## ScHCl (space group R-3m)
r²SCAN + SOC results
remark: The undoped crystal's own electrons and holes change the coefficient by 10 μV/K or more up to 10²⁰ per cm³ at 300 K, up to 10²¹ at 600 K and up to 10²¹ at 900 K, and the second set's often at heavier doping and lower temperature too. Those values, of which some even have their sign reversed, hang on the overlap, and on giving electrons and holes the same relaxation time. r2SCAN can close a real gap. HSE06 gives these bands no gap
intrinsic Seebeck coefficient at 300 K: -31 μV/K
intrinsic Seebeck coefficient at 600 K: -39 μV/K
intrinsic Seebeck coefficient at 900 K: -40 μV/K

## monoclinic Sr2ZnNAs (space group #11)
DFT (PBEsol) results
volume per atom: 22.0 A^3/atom

## monoclinic C15H7BBr4F2N2 (space group #15)
r²SCAN+rVV10 shifted to the HSE06 gap results
long-wavelength index of refraction: 2.02
electronic part of the relative permittivity (ε_el): 4.08
refractive index at 589 nm: 2.59
birefringence Δn at long wavelengths: 0.684
birefringence Δn at 589 nm: 1.823
direct absorption onset at α = 1 μm⁻¹: 2.22 eV

## Fd-3m LuIr2(100)/4H silicon carbide (11-20)
r²SCAN+rVV10 with HSE06 band edges results
remark: this method failed a lab check: a barrier's change between two metals on one substrate
φ_Bn: 1.51 eV
φ_Bp: 1.64 eV

## orthorhombic Ba3NbAs3O (space group #62)
r²SCAN+rVV10 results
remark: without LO-TO splitting
maximum zone-center phonon frequency (no LO-TO splitting): 658 1/cm

## tetragonal Ti2Ag3 (space group #139), under 10 GPa
HSE06 hybrid DFT results
D(E) averaged from about 0.2 eV below to about 0.2 eV above E_F: 0.411 states/eV per atom
spin polarization around the Fermi energy: -5.21 %
maximum local spin moment: 0.934 μ_B

## rhombohedral SrBi3O6 (space group #148)
r2SCAN meta-GGA results
remark: only rough, in a semimetal
ratio of the second-largest to the largest principal plasma energy: 0.16

## orthorhombic MgRhGe2 (space group #63)
r2SCAN meta-GGA results
main component V_zz of the EFG tensor at Mg: -2.36 ×10²¹ V/m²
Mg quadrupolar asymmetry parameter η_Q: 0.92
size of the Mg NMR quadrupolar coupling C_Q: 11.3 MHz
highest NQR transition frequency for Mg: 3.04 MHz
main component V_zz of the EFG tensor at Rh: -2.37 ×10²¹ V/m²
Rh quadrupolar asymmetry parameter η_Q: 0.07